Formula & Symmetry & Theory & Result \\
\hline
Zr3NbRu4 & Pmmm & r2SCAN & elastic constant C11 329 GPa; elastic constant C12 141 GPa; elastic constant C13 143 GPa; elastic constant C22 305 GPa; elastic constant C23 166 GPa; elastic constant C33 308 GPa \\
SnCN2 & P6_3/mmc, hexagonal & r2SCAN & elastic constant C11 75.1 GPa; elastic constant C12 43.8 GPa; elastic constant C13 54.5 GPa; elastic constant C33 130 GPa; elastic constant C44 16.3 GPa \\
CrVO4-type vanadium(III) phosphate & Cmcm, orthorhombic & r²SCAN+U & elastic constant C44 102 GPa; elastic constant C55 56.2 GPa; elastic constant C66 64.4 GPa \\
BiMg2O6P & Pnma, orthorhombic & r2SCAN & elastic constant C11 132 GPa; elastic constant C12 43.8 GPa; elastic constant C13 59.1 GPa; elastic constant C22 278 GPa; elastic constant C23 57.3 GPa; elastic constant C33 196 GPa \\
NbMnFe & Imma & r2SCAN & elastic constant C44 102 GPa; elastic constant C55 103 GPa; elastic constant C66 83.8 GPa \\
Ni2GeSi & P2_1/m, monoclinic & r2SCAN & elastic constant C46 3.1 GPa \\
Sn8Fe7 & P2/m, monoclinic & r2SCAN & elastic constant C11 176 GPa; elastic constant C12 42.0 GPa; elastic constant C13 52.4 GPa; elastic constant C22 152 GPa; elastic constant C23 56.7 GPa; elastic constant C33 134 GPa \\
PbB4O7 (lead tetraborate) & Pmn2_1, orthorhombic & r2SCAN & elastic constant C11 301 GPa; elastic constant C12 81.5 GPa; elastic constant C13 68.9 GPa; elastic constant C22 342 GPa; elastic constant C23 62.5 GPa; elastic constant C33 366 GPa \\